{"formula": "La2Rh2Zn15", "sg": "R-3m", "xc": "r²SCAN", "cell volume per atom [Å^3/atom]": 16}
{"formula": "HgGa4Sb4Te", "sg": "R3m", "case": "-1% uniaxial strain along [11-20]", "xc": "GGA-PBEsol", "cell volume per atom [Å^3/atom]": 29}
{"formula": "AlHf2Ni4Si3", "sg": "P-4m2", "xc": "r²SCAN", "cell volume per atom [Å^3/atom]": 14}
{"formula": "CaRb2S4U", "sg": "P2/m", "xc": "r2SCAN+rVV10", "cell volume per atom [Å^3/atom]": 28}
{"formula": "O6PdV2", "sg": "C2/c", "xc": "HSE", "cell volume per atom [Å^3/atom]": 14}
{"formula": "CdO6Ta2", "sg": "Imm2", "xc": "MACE-MPA-0 (machine-learned potential)", "cell volume per atom [Å^3/atom]": 13}
{"formula": "AgCu7", "sg": "Fm-3m", "xc": "GFN1-xTB (tight binding)", "cell volume per atom [Å^3/atom]": 15}
{"formula": "V2Co3", "sg": "Cmcm", "xc": "GGA-PBEsol", "cell volume per atom [Å^3/atom]": 11}
{"formula": "F3InMn", "sg": "Ama2", "xc": "r2SCAN+U", "cell volume per atom [Å^3/atom]": 19}
{"formula": "CoCr8", "sg": "I4/mmm", "case": "+1.2% uniaxial strain along [100]", "xc": "SevenNet-l3i5 (machine-learned potential)", "cell volume per atom [Å^3/atom]": 12}
{"formula": "Al3La2Sn", "sg": "Pmm2", "xc": "GGA-PBEsol", "cell volume per atom [Å^3/atom]": 25}
{"formula": "Ru2ScSi2", "sg": "I4/mmm", "xc": "r2SCAN+rVV10", "cell volume per atom [Å^3/atom]": 16}